- F6 Fe1 Rh1 (R-3, #148): r2SCAN+U closest Fe–F contact distance 1.94 Å, closest Rh–F contact distance 1.98 Å
- Li2ZnS2 (P3m1): r2SCAN closest Li–S contact distance 2.33 Å, closest Zn–S contact distance 2.36 Å
- Ag3 Au1 Cl8 (C2/m, #12): r2SCAN+rVV10 closest Au–Cl contact distance 2.30 Å, closest Ag–Cl contact distance 2.48 Å
- Bi2 Ca1 Se4 (R-3m, #166): r2SCAN+rVV10 closest Bi–Se contact distance 2.85 Å, closest Ca–Se contact distance 2.94 Å